DFT results

Within r2SCAN+rVV10, Na2TiCrSe4 (space group P2/m) is found to have a net moment per formula unit of 4.0 μB.